Calculated properties

Compound	Space group	System	Functional	Result
Ti2Ru5SiB2	P4/mbm	-	r2SCAN	EFG V$_{zz}$ (B) 0.09 ×10²¹ V/m²; EFG asymmetry parameter η at the B site 0.33; magnitude of the B quadrupole coupling constant 0.093 MHz; max. NQR freq. (B) 0.047 MHz
RhAgF$_6$(010) surface	P$\bar{1}$, no. 2	top layer F, then 2 F	r2SCAN	direction-averaged surface stress (tensile positive) 0.4 N/m